Simulation summary

Compound	Space group	System	Functional	Sommerfeld coefficient γ [mJ/(mol K²)]	experimental value
3R-NbS2	R3m	-	PBEsol+DMFT	7.404	NbS2 (phase not stated): Sommerfeld coefficient 10.71 mJ/(mol K²)
Zr2NiCu	P21/m	(001) surface, 5.9 Å film	PBEsol+DMFT	11.480	-
Ca2CuF8	C2/m	(100) surface, 13.3 Å film	PBEsol+DMFT	35.80	-
intermetallic TaRu$_3$	Pm-3m	lattice parameters set to VRu$_3$ values	PBEsol+DMFT	10.260	-
Co4InS8	F-43m	(001) surface, 4.8 Å film	PBEsol+DMFT	64.19	-
intermetallic Ni$_2$Ga$_2$Al	P-3m1	under biaxial strain of +1% in the (0001) plane	PBEsol+DMFT	3.705	-
NbTiMoCo	P4mm	-	PBEsol+DMFT	8.548	-
CoAu2In2	P3m1	-	PBEsol+DMFT	16.390	-
tantalum nickel silicide TaNiSi	P-6m2	-	PBEsol+DMFT	4.173	-
Ca2CoRh3	R-3m	-	PBEsol+DMFT	55.968	-
titanium gallium oxide Ti$_6$GaO	R-3	-	PBEsol+DMFT	21.016	-
intermetallic Y$_2$FeGa$_6$ (111) surface	Fm-3m	film thickness 19.8 Å	PBEsol+DMFT	28.782	-
Au4Ni2Li3	C2/m	-	PBEsol+DMFT	16.929	-
RuAg4	R-3m	-	PBEsol+DMFT	16.400	-
Ti2Ir2SiGe	P-6m2	-	PBEsol+DMFT	12.558	-
CaCo$_2$NSi$_2$	I4/mmm	-	PBEsol+DMFT	12.780	-
intermetallic RhPtNiGa	F-43m	-	PBEsol+DMFT	29.540	-
Ti2VAu	P4/mmm	-	PBEsol+DMFT	13.064	-
YRh2P2	P4/nmm	-	PBEsol+DMFT	6.255	-
BiNi$_2$PTe$_2$	Pm	-	PBEsol+DMFT	6.858	-
intermetallic TaPd$_8$	I4/mmm	-	PBEsol+DMFT	7.686	-
beryllium iron ruthenium silicide Be$_2$FeRuSi$_2$	Amm2	-	PBEsol+DMFT	0.654	-
Y3Fe4Ga4	I-43m	(001) surface, 10.9 Å film	PBEsol+DMFT	49.89	-
intermetallic Sc$_3$RhAl$_3$Sn$_2$	P-62m	-	PBEsol+DMFT	6.966	-
intermetallic ScIrRhAl	I-4m2	-	PBEsol+DMFT	0.976	-
rubidium rhodium oxide RbRh$_3$O$_6$	C2/m	lattice parameters set to RbCo$_3$O$_6$ values	PBEsol+DMFT	42.35	-
rock-salt niobium carbide (NbC)	Fm-3m	under biaxial strain of +1% in the (110) plane	PBEsol+DMFT	1.872	unstrained NbC (Fm-3m): Sommerfeld coefficient 2.84 mJ/(mol K²) (nearly stoichiometric, composition closest to 1:1)
intermetallic V$_2$CrPd	Ama2	-	PBEsol+DMFT	29.572	-
intermetallic TiPt$_7$ (100) surface	I4/mmm	film thickness 3.9 Å	PBEsol+DMFT	26.424	-
intermetallic YScTi	I4mm	-	PBEsol+DMFT	12.885	-
intermetallic Ti$_6$Fe$_2$Co$_3$Ir	I4mm	-	PBEsol+DMFT	52.30	-
Ir3Co2	Cmmm	-	PBEsol+DMFT	27.475	-